Computed values

triclinic C₂₄H₂₆N₄O₄ (space group P1̄) by HSE06 -> calculated lowest direct bandgap 3.34 eV, calculated band gap with SOC 3.33 eV
tetragonal SeO₂ (space group P4₂/mbc) by HSE06 -> calculated lowest direct bandgap 5.34 eV, calculated band gap with SOC 5.06 eV
orthorhombic CsTl₂MgCl₅ (space group Immm) by HSE06 -> calculated lowest direct bandgap 4.69 eV, calculated band gap with SOC 4.43 eV, calculated direct gap E_g,dir with spin-orbit coupling included 4.43 eV
Mg2VO4 (space group I41/amd) by GW (G0W0@HSE06) -> calculated lowest direct bandgap 3.40 eV, calculated band gap with SOC 3.42 eV, absolute energy difference between the majority- and minority-spin VBMs 2.80 eV, abs(E_CBM↑ − E_CBM↓) 0.68 eV, Z_VBM 0.77, QP weight at the CBM 0.76
K2UO3S (space group Immm) by HSE06 -> calculated lowest direct bandgap 3.12 eV, calculated band gap with SOC 2.69 eV, calculated direct gap E_g,dir with spin-orbit coupling included 2.80 eV
orthorhombic LiO₃ (space group Imm2) by HSE06 -> calculated lowest direct bandgap 3.36 eV
C6H9N5Pd (space group P-1) by HSE06 -> calculated lowest direct bandgap 4.66 eV, calculated band gap with SOC 4.62 eV
orthorhombic CsWTcO₅F (space group Imma) by r2SCAN+U -> calculated lowest direct bandgap 0.99 eV